According to optB88-vdW, CsLiTeBr4Cl2 (space group C2, no. 5) (remark: doubtful) has a directional harmonic mean hole mass ⟨1/mh*⟩⁻¹ of 7.369 m0. According to r²SCAN+D3(BJ), Bi3SbSe2Te4 (space group R3m, no. 160) has a directional harmonic mean hole mass ⟨1/mh*⟩⁻¹ of 0.284 m0. According to r²SCAN, Cs3Au2Cl3IBr (space group I-4m2, no. 119) has a directional harmonic mean hole mass ⟨1/mh*⟩⁻¹ of 0.834 m0. According to LAK, 3R-molybdenum(IV) selenide (space group R3m, no. 160) (under uniaxial strain of +2% in the [0001] direction) has a directional harmonic mean hole mass ⟨1/mh*⟩⁻¹ of 1.013 m0. As measured, MoSe2 (phase not stated) has a hole mass of 0.75 m_e (monolayer, spin-resolved, heavier of two spin-split valence bands).